DFT results

Compound & Space group & Case & experimental value & Method & Remark & Result \\
\hline
In2O3 & Pbcn & +4.5% biaxial strain in the (001) plane & unstrained In2O3 (Ia-3): electronic permittivity = 4.08 (single crystal), refractive index = 1.95 (at 1250 nm) & r²SCAN+D3(BJ)-ATM & doubtful & relative permittivity εr (electronic contribution, averaged over directions) 5.002; long-wavelength index of refraction (isotropic average) 2.236 \\
Sr4Al6O12Te & I-43m & - & - & r²SCAN with spin–orbit coupling & - & SOC-induced split-off energy of the valence band 0.58 eV; SOC-induced valence-band spin splitting 0.00 meV; SOC-induced conduction-band spin splitting 0.00 meV \\